| Crystal | Symmetry | System | Theory | Remark | Result |
|---|---|---|---|---|---|
| SrHgBr4 | I4_1/a, tetragonal | - | r²SCAN + SOC | - | valence-band spin splitting 0.00 meV; k-linear spin-splitting coefficient of the valence band 0.00 eV Å; spin splitting ΔCB 0.00 meV; conduction band spin splitting parameter αc 0.00 eV Å |
| P-6m2 MoC(10-10) on Fm-3m TaN(100) | - | - | r²SCAN+rVV10 | - | ideal work of separation (W_sep) 4.49 J/m²; smallest cross-interface atomic separation 1.98 angstrom; contact potential difference (CPD) 2.56 eV |
| Pd5SnAs | P4/mmm, tetragonal | - | r2SCAN | - | PDOS(EF) of palladium 4d orbitals per eV per atom of Pd 0.37; PDOS(EF) of tin 5s orbitals per eV per atom of Sn 0.058; PDOS(EF) of tin 5p orbitals per eV per atom of Sn 0.67; PDOS(EF) of arsenic 4s orbitals per eV per atom of As 0.10; PDOS(EF) of arsenic 4p orbitals per eV per atom of As 0.47 |
| SrCuSeF | P4/nmm | on the lattice of SrCuSF | PET-OMAD-S (machine-learned potential) | - | min. optical phonon freq. at Γ (imag. as negative) 71.69 1/cm |
| TiVGe | I4/mmm, tetragonal | - | r2SCAN | - | lightness (L*) 78; CIE a* 1; yellowness (b*) 0.00; chroma C* 1 |
| TlBiMnBr6 | P-31c | - | r²SCAN+U+rVV10 | - | abs(CQ) for Br 139 MHz; Br NQR frequency ν_NQR (highest line) 75.9 MHz |
| Cu2InAlSeS3 | P1, triclinic | electrons | HSE06 + SOC | - | absolute Seebeck coefficient S(T = 600 K) at doping level N = 1e+18 cm⁻³ -380 μV K⁻¹; absolute Seebeck coefficient S(T = 600 K) at doping level N = 1e+19 cm⁻³ -193 μV K⁻¹; absolute Seebeck coefficient S(T = 600 K) at doping level N = 1e+20 cm⁻³ -63 μV K⁻¹ |
| Li4Sn3O8 | R-3m, rhombohedral | - | r2SCAN | - | enthalpy of formation -1.97 eV per atom |
| double perovskite Ba2CaIrO6 | - | - | r2SCAN | - | bulk modulus K 122 GPa |
| Ge2Te3 | P-3 | (0001) surface | r2SCAN | - | surface energy σ 0.02 J/m² |
| AgIn3Sn | Fmmm | - | HSE06 | - | computed band gap Eg 0.00 eV |
| Sr2Pt3ZnGe4 | P-4m2, tetragonal | - | r2SCAN | - | density ρ 9.39 g/cm³ |
| Hf4MnFe3 | P4/mmm, tetragonal | - | PET-OMat-S (machine-learned potential) | - | min. optical phonon freq. at Γ (imag. as negative) 54.30 1/cm |
| Ba2AlPaO6 | Fm-3m, cubic | - | r2SCAN | - | Pa 5f orbital occupancy per atom 1.6; occupied Pa 5f band center relative to the valence band maximum -1.64 eV; O 2p orbital occupancy per atom 5.0; occupied O 2p band center relative to the valence band maximum -1.78 eV |
| BiSb3O9 | P2_1/m, monoclinic | Ni(Sb) defect, Wyckoff 4f, x = 0.47, y = 0.01, z = 0.7 | r²SCAN with HSE06 band edges | - | zero-phonon line energy E_ZPL for capture of an electron by the defect with charge 0 2.34 eV; structural relaxation energy after a defect of charge 0 captures an electron 0.80 eV; average phonon energy for electron capture in charge state 0 52 meV; S (Huang–Rhys, lower bound) for e⁻ capture at q = 0 15.4; classical barrier for nonradiative electron capture in the 0 charge state 0.74 eV; free-to-bound emission peak (radiative electron capture, initial q = 0) 1.54 eV |
| amorphous silicon-selenium (41 at.% Si and 59 at.% Se) | - | - | r²SCAN+rVV10 | a learned potential made the glass | constant-volume specific heat (harmonic approximation, 500 K) 0.408 J/g·K; constant-volume specific heat (harmonic approximation, 600 K) 0.414 J/g·K |
| FeRhF6 | R-3, rhombohedral | - | r²SCAN+U | - | mean Fe on-site force constant 301 N/m; mean Rh on-site force constant 576 N/m; mean F on-site force constant 151 N/m |
| Pnma Cr3C2 (101)/P4_2/mnm GeO2 (110) | - | - | r²SCAN+rVV10 with HSE06 band edges | this method failed a lab check: a barrier's change between two metals on one substrate | n-SBH 0.10 eV; p-SBH 3.65 eV |
| Sr3CaIr | C2/c | - | r²SCAN+rVV10 | - | ħω_p 2.54 eV; vF,rms 4.33 ×10⁵ m/s; ρ0 × λ 34.3 ×10⁻¹⁶ Ω m²; smallest principal plasma frequency 2.22 eV; Drude plasma energy (maximum over directions) 3.00 eV; ρ × λ (best axis) 25.2 ×10⁻¹⁶ Ω m² |
| Gd6TeO12 | R-3 | - | r2SCAN | - | shear modulus 70 GPa; modulus of elasticity in tension 181 GPa |
| C8H4N2Se2 | P2_1/c, monoclinic | P = 1 GPa | MACE-MPA-0+D3(BJ) (machine-learned potential) | - | volume 13.0 Å³ per atom |
| Sb2STe2 | P2/m, monoclinic | - | HSE06+D3 | - | average spacing between adjacent layers 10.16 angstrom |
| NiPdBi2 | P-3m1, trigonal | - | r2SCAN | - | optical absorption per unit volume of a small spherical particle in water between 400 and 700 nm 15 μm²/μm³; optical absorption per unit volume of a small spherical particle in water between 700 and 1350 nm 3.6 μm²/μm³ |
| CrCo3 | P-6m2, hexagonal | - | r²SCAN, with independent particles | - | film extinction coefficient at 193 nm 1.90; film RI at 193 nm 1.00; thickness for OD 3 at 193 nm 60 nm |
| Fm-3m YSe (100)/Pnma Sb2S3 (100) | - | - | r²SCAN+rVV10 with HSE06 band edges | this method failed a lab check: a barrier's change between two metals on one substrate | n-SBH 0.303 eV; p-SBH 1.48 eV |
| LaAg3Au | P2_1/m, monoclinic | - | r2SCAN | - | optical absorption per unit volume of a small spherical particle in water between 400 and 700 nm 26 μm²/μm³; optical absorption per unit volume of a small spherical particle in water between 700 and 1350 nm 5.4 μm²/μm³ |
| Mn4ZnGa19 | Cm | - | HSEsol | - | density of states within about 0.4 eV of the Fermi energy 0.341 states/eV per atom; spin polarization around the Fermi energy -37.56 %; maximum local spin moment 3.244 μ_B |
| Sr2Pt3AgBi4 | P-4m2, tetragonal | - | r²SCAN+rVV10 | - | dip position in the reflection spectrum 530 nm; dip reflectance 39 % |
| Ag4MgO6 | R-3m | - | HSE06 | - | computed minimum vertical gap between the valence and conduction bands 1.14 eV; computed band gap with SOC 0.97 eV; computed smallest direct gap including spin–orbit coupling (SOC) 1.11 eV |
| Ca2MgAu3Al4 | P-4m2, tetragonal | - | r2SCAN | - | avg. Bader charge (Ca) 1.41 e; avg. Bader charge (Mg) 1.46 e; avg. Bader charge (Au) -2.79 e; avg. Bader charge (Al) 1.02 e |
| Ca2Ti3O8 | C2/m, monoclinic | O(i) defect | r²SCAN with HSE06 band edges | further charges may be stable | (3+/2+) thermodynamic transition level below the conduction band edge 3.69 eV; (2+/0) thermodynamic transition level above the valence band edge 1.23 eV; (2+/0) thermodynamic transition level below the conduction band edge 3.19 eV; (0/2-) thermodynamic transition level above the valence band edge 2.38 eV; (0/2-) thermodynamic transition level below the conduction band edge 2.04 eV |
| LiMnO4·3H2O | P6_3mc, hexagonal | holes | r²SCAN + SOC | The holes are so heavy that they may hop rather than move in bands, which the calculation assumes | absolute Seebeck coefficient S(T = 300 K) at doping level N = 1e+18 cm⁻³ 864 μV K⁻¹; absolute Seebeck coefficient S(T = 300 K) at doping level N = 1e+19 cm⁻³ 666 μV K⁻¹; absolute Seebeck coefficient S(T = 300 K) at doping level N = 1e+20 cm⁻³ 467 μV K⁻¹; absolute Seebeck coefficient S(T = 300 K) at doping level N = 1e+21 cm⁻³ 266 μV K⁻¹ |